First-principles data

compound & space group & case & method & remark & result \\
\hline
AcMnAsO6 & P312 & - & r2SCAN+U & - & energy of formation -2.40 eV per atom \\
Ga$_{2}$Al$_{4}$P$_{5}$As & P3m1 & -3% biaxial strain in the (0001) plane & r2SCAN meta-GGA & - & median energy of the optical transitions 5.188 eV; energy relative to the unstrained cell 24.93 meV/atom; mean in-plane stress, positive in tension -6.607 GPa \\
Nb7P4 & C2/m & - & r2SCAN meta-GGA & - & bulk modulus 211 GPa \\
film of KBr (100) on SrGd$_{2}$O$_{4}$ (001) & - & - & r2SCAN+rVV10 & - & work of separation 0.43 J/m²; shortest distance across 2.71 Å; interface dipole -0.53 eV \\
SnGe2Si & I-42d & (101) surface, ending in Ge over Sn, from the bulk band edges & HSE06 hybrid DFT & - & surface ionization energy 4.51 eV \\
La$_{2}$Pd$_{3}$ZnAs$_{4}$ & P$\bar{4}$m2 & - & r2SCAN meta-GGA & - & states at the Fermi level 0.41 per eV per atom \\
CrMnAs$_{2}$ & Pnnm & - & r2SCAN meta-GGA & - & shear modulus 55.7 GPa; Young's modulus 135 GPa; Poisson ratio 0.21; density 6.22 g/cm³; hydrostatic bulk modulus 77.6 GPa; universal anisotropy index 0.32 \\
Sr2B2S5 & P1 & - & r2SCAN and r2SCAN+rVV10 & signs depend on the cell's orientation & ions' part of the Pockels coefficient (r53) -0.88 pm/V; ions' part of the Pockels coefficient (r31) -0.29 pm/V; ions' part of the Pockels coefficient (r32) -0.15 pm/V; ions' part of the Pockels coefficient (r13) -1.50 pm/V; ions' part of the Pockels coefficient (r43) 0.13 pm/V; ions' part of the Pockels coefficient (r21) 0.29 pm/V \\
Ag$_{3}$Sn & P$\bar{6}$m2 & - & r2SCAN meta-GGA & - & elastic constant (C11) 107 GPa; elastic constant (C12) 68.7 GPa; elastic constant (C13) 59.5 GPa; elastic constant (C33) 124 GPa; elastic constant (C44) 4.5 GPa \\
K2La2O(BO3)2 & P21/c & - & r2SCAN meta-GGA & - & mean Bader charge (K) 0.85 e; mean Bader charge (La) 2.19 e; mean Bader charge (B) 2.39 e; mean Bader charge (O) -1.55 e \\
Ni$_{2}$VTe$_{3}$ & P2$_{1}$/m & - & r2SCAN+rVV10 & - & nearest neighbours (Ni–Ni) 2.47 Å; nearest neighbours (Ni–Te) 2.49 Å; nearest neighbours (Ni–V) 2.56 Å \\
Ni6In2N & P4/mmm & - & r2SCAN meta-GGA & - & electrons per atom (filled shells, N 2p) 4.3; band centre from the Fermi level (filled shells, N 2p) -6.75 eV \\
BaNi$_{2}$Si & Pmmn & isolated P solute atom & r2SCAN meta-GGA & it replaces Si; with a chemical potential of -1.82 eV for the replaced atom & heat of solution from its element -2.42 eV \\
Gd$_{2}$I$_{5}$ & P2$_{1}$/m & - & r2SCAN+rVV10 & - & energy above hull 9 meV/atom; cohesive energy 3.82 eV/atom; density 6.01 g/cm³; formation energy with spin-orbit coupling -1.541 eV/atom \\
RbK2CmV2O8 & P-3m1 & - & r2SCAN meta-GGA & - & mean Bader charge (Rb) 0.89 e; mean Bader charge (K) 0.86 e; mean Bader charge (Cm) 2.18 e; mean Bader charge (V) 2.24 e; mean Bader charge (O) -1.16 e \\
K$_{3}$NpO$_{2}$F$_{5}$ & I4$_{1}$/a & - & r2SCAN meta-GGA & - & net moment 0.09 μB per atom \\
AlAs/In$_{0.8125}$Al$_{0.0625}$Ga$_{0.125}$P heterojunction, strained to GaAs (001) & - & - & HSE06+SOC & - & electron barrier from the first layer into the second -0.179 eV; hole barrier from the first layer into the second -0.139 eV; computed first layer's gap 1.97 eV; computed second layer's gap 1.65 eV \\
SrPbSeO6 & P312 & on the lattice of SrPbTeO6 & r2SCAN meta-GGA & - & lowest optical phonon at the zone centre (negative if imaginary) 94.24 cm⁻¹; mean electronic relative permittivity 4.030; long-wavelength refractive index (mean over directions) 2.007 \\
Hg2Zn3S4Se & Imm2 & - & PET-OMat-S (machine-learned potential) & - & bulk modulus 58 GPa \\
trigonal Ti7KC26S14 & #143 & - & r2SCAN+rVV10 & - & barrier to sliding 0.04 meV/Å²; barrier to sliding, at the harder gap if there are two 0.04 meV/Å² \\
BaSrMgAs$_{2}$ & Cmc2$_{1}$ & - & r2SCAN+SOC & - & undoped conductivity over relaxation time (a, 600 K) 5.3e-05 ×10¹⁸ per Ω m s; undoped conductivity over relaxation time (a, 900 K) 0.0055 ×10¹⁸ per Ω m s; undoped conductivity over relaxation time (b, 600 K) 1.3e-05 ×10¹⁸ per Ω m s; undoped conductivity over relaxation time (b, 900 K) 0.0012 ×10¹⁸ per Ω m s; undoped conductivity over relaxation time (c, 600 K) 2.3e-05 ×10¹⁸ per Ω m s; undoped conductivity over relaxation time (c, 900 K) 0.0023 ×10¹⁸ per Ω m s \\
Hg$_{2}$Mo$_{5}$O$_{16}$ & P2/c & - & r2SCAN meta-GGA & - & electron mass (at 8° from [10−1]) 1.8 m_e; electron mass (at 17° from [101]) 6.9 m_e; electron mass (along b) 7.5 m_e \\
TiSb$_{3}$(PO$_{4}$)$_{6}$ & R3 & - & r2SCAN+U & - & electrons per atom (filled shells, P 3p) 1.0; band centre from the valence band top (filled shells, P 3p) -7.91 eV; electrons per atom (filled shells, O 2p) 4.9; band centre from the valence band top (filled shells, O 2p) -5.57 eV \\
C6H5BrN2 & P-1 & - & HISS & - & computed smallest direct gap 3.476 eV \\
TiVCP & P$\bar{6}$m2 & - & r2SCAN meta-GGA & - & interband ε2 (3 eV) 14; interband ε2 (5 eV) 13 \\
CaLa$_{3}$Au$_{2}$ & Pmc2$_{1}$ & - & r2SCAN meta-GGA & - & permittivity at 633 nm (ε1) -8.3; permittivity at 633 nm (ε2) 17 \\
IrPd$_{7}$ & Fm$\bar{3}$m & - & SevenNet-l3i5 (machine-learned potential) & without LO-TO splitting & top optical phonon 205 cm⁻¹ \\
alpha-Li$_{3}$Sb & - & - & r2SCAN meta-GGA & - & mean Bader basin volume (Li) 4.2 Å³; mean Bader basin volume (Sb) 66.5 Å³ \\
C$_{12}$H$_{11}$ClO & Cc & - & HSE06 hybrid DFT & - & computed band gap 2.89 eV \\
CsCeCdSe$_{3}$ & Cmcm & - & r2SCAN+rVV10 & - & electron mass (along a) 12 m_e; electron mass (along c) 26 m_e \\
BaSrZn2 & R3m & - & r2SCAN meta-GGA & - & bulk modulus 16 GPa \\
Al$_{17}$O$_{21}$N$_{3}$ & P1 & O vacancy, site 1a at 0.84 0.58 0.82 & DD-RSH-CAM & further charges may be stable & transition level above valence band (+2/+1) 3.40 eV; transition level below conduction band (+2/+1) 4.13 eV; transition level above valence band (+1/0) 3.87 eV; transition level below conduction band (+1/0) 3.66 eV \\